DFT results

1. Ca2ZnO3 (Cmc2_1, no. 36): r2SCAN meta-GGA formation energy per atom -2.6 eV atom⁻¹
2. copper trifluoride (C2/m, no. 12), -2.4% (001) biaxial strain, out-of-plane dimension fixed: r2SCAN+D3(BJ) lowest optical-branch frequency at the BZ center (negative for an imaginary mode) 169.0 cm-1
3. YCo3Ni2 (P6/mmm, no. 191): MS-B86bl calculated energy gap 0.0 eV
4. Sr2LaTaO6 (C2/m, no. 12): r2SCAN meta-GGA distance to the convex hull 22 meV atom⁻¹, cohesive energy 6.61 eV atom⁻¹, ρ_calc 6.46 g/cm^3, energy of formation including the spin-orbit interaction -3.355 eV atom⁻¹
5. La5GeS5 (C2/m, no. 12): r2SCAN+rVV10 average atomic basin volume of lanthanum from Bader analysis 22.5 Å³, average atomic basin volume of germanium from Bader analysis 34.4 Å³, average atomic basin volume of sulfur from Bader analysis 33.5 Å³
6. AcAsSe (Pnma, no. 62): r2SCAN meta-GGA magnetic moment 0.0 μ_B/atom
7. LiCuO (I4/mmm, no. 139): r2SCAN meta-GGA (remark: no self-trapped carrier was found) self-trapping energy of the electron polaron 0.00 eV
8. PdPt2NiGe2 (P3m1, no. 156): DFT (PBEsol) density of states N(E) averaged over approximately EF ± 0.2 eV 0.400 states/eV per atom
9. Zr2Ru3Ga2 (C2/m, no. 12): r2SCAN meta-GGA bare Drude plasma energy 3.15 eV, smallest principal value of unscreened ħω_p 2.43 eV, lowest plasmon energy 14.44 eV, solar absorptivity of the opaque material 48 %, fraction of daylight transmitted by a 10-nm-thick film 20 %, width of the hyperbolic region 0.00 eV
10. HgAlCl5 (P-1, no. 2): r2SCAN+rVV10 principal EFG component Vzz at the Al site -1.26 ×10²¹ V/m², Al-site field-gradient asymmetry parameter 0.87, Al quadrupolar coupling magnitude 4.45 MHz, highest Al NQR frequency 1.20 MHz
11. SrMg3Pt (P21/m): r2SCAN meta-GGA reflectance at 450 nm 63 %, reflectance at 550 nm 68 %, reflectance at 633 nm 71 %, reflectance at 650 nm 71 %
12. Ca2Sn (Pnma), holes: r2SCAN with spin–orbit coupling (remark: The undoped crystal's own electrons and holes change the coefficient by 10 μV/K or more up to 10¹⁹ per cm³ at 600 K and up to 10²⁰ at 900 K, and the second set's often at heavier doping and lower temperature too. Those values, of which some even have their sign reversed, hang on the gap, and on giving electrons and holes the same relaxation time. r2SCAN usually makes a gap too narrow. HSE06 gives these bands a gap of 0.37 eV) thermoelectric power at 600 K and a carrier density of 1e+18 cm⁻³ 25 uV/K, thermoelectric power at 600 K and a carrier density of 1e+19 cm⁻³ 272 uV/K, thermoelectric power at 600 K and a carrier density of 1e+20 cm⁻³ 137 uV/K, thermoelectric power at 600 K and a carrier density of 1e+21 cm⁻³ 33 uV/K
13. thortveitite (Sc2Si2O7) (C2/m), at 2.5 GPa: r2SCANh calculated minimum direct energy gap 6.240 eV
14. Sc2RuZn2 (I4/mmm): r2SCAN meta-GGA volume per atom 17 Å³ per atom
15. Sc4SiN3 (P63/mmc): r2SCAN meta-GGA absorption cross section per particle volume (C_abs/V) for a small sphere immersed in water, 400 to 700 nm 22 μm²/μm³, absorption cross section per particle volume (C_abs/V) for a small sphere immersed in water, 700 to 1350 nm 8.5 μm²/μm³
16. Ba2AgN (Cmcm, no. 63): HSE06 hybrid DFT calculated energy gap 0.0 eV
17. BaAsS3 (Pna2_1, no. 33): r2SCAN+rVV10 principal EFG component Vzz at the Ba site -5.00 ×10²¹ V/m², Ba-site field-gradient asymmetry parameter 0.65, Ba quadrupolar coupling magnitude 28.5 MHz, highest Ba NQR frequency 15.2 MHz, principal EFG component Vzz at the As site 7.89 ×10²¹ V/m², As-site field-gradient asymmetry parameter 0.77
18. Ag3BiO3 (I4_1, no. 80), C-for-O substitution, 8b site (0.04, 0.91, 0.66), in equilibrium with the compound's decomposition products: r2SCAN with HSE06 band edges E_form at the VBM (q = +2) 6.49 eV, E_form at the VBM (q = +1) 7.34 eV, E_form at the VBM (q = -1) 10.51 eV, E_form at the VBM (q = -2) 11.98 eV
19. BaAl2Ge2 (Pnma, no. 62): r2SCAN with spin–orbit coupling (remark: The undoped crystal's own electrons and holes change the coefficient by 10 μV/K or more up to 10²⁰ per cm³ at 300 K, up to 10²⁰ at 600 K and up to 10²⁰ at 900 K, and the second set's often at heavier doping and lower temperature too. Those values, of which some even have their sign reversed, hang on the overlap, and on giving electrons and holes the same relaxation time. r2SCAN can close a real gap. HSE06 gives these bands no gap) relaxation-time-normalized electrical conductivity of the undoped crystal parallel to the c axis at 300 K 3.6 ×10¹⁸ per Ω m s, relaxation-time-normalized electrical conductivity of the undoped crystal parallel to the c axis at 600 K 5.7 ×10¹⁸ per Ω m s, relaxation-time-normalized electrical conductivity of the undoped crystal parallel to the c axis at 900 K 8.2 ×10¹⁸ per Ω m s
20. non-crystalline hafnium tantalum oxide (Ta/(Hf+Ta) = 0.18): r2SCAN+rVV10 (remark: a learned potential made the glass) harmonic vibrational heat capacity per unit mass at 500 K 0.323 kJ/(kg K), harmonic vibrational heat capacity per unit mass at 600 K 0.334 kJ/(kg K)
21. MoCrCoIr (Pmmm, no. 47): r2SCAN meta-GGA formation energy per atom 0.0 eV atom⁻¹
22. Ga5P3Se3 (Pmm2, no. 25), p-type conduction: HSE06 with spin–orbit coupling thermoelectric power at 600 K and a carrier density of 1e+18 cm⁻³ 586 uV/K, thermoelectric power at 600 K and a carrier density of 1e+19 cm⁻³ 388 uV/K, thermoelectric power at 600 K and a carrier density of 1e+20 cm⁻³ 192 uV/K, thermoelectric power at 600 K and a carrier density of 1e+21 cm⁻³ 44 uV/K
23. Ca8Mg2Sn (Immm, no. 71): r2SCAN meta-GGA formation energy per atom -0.2 eV atom⁻¹
24. YCuIn (P6_3/mmc, no. 194): r2SCAN meta-GGA principal EFG component Vzz at the Y site -2.30 ×10²¹ V/m², Y-site field-gradient asymmetry parameter 0.00, principal EFG component Vzz at the Cu site 4.82 ×10²¹ V/m², Cu-site field-gradient asymmetry parameter 0.00, Cu quadrupolar coupling magnitude 25.6 MHz, highest Cu NQR frequency 12.8 MHz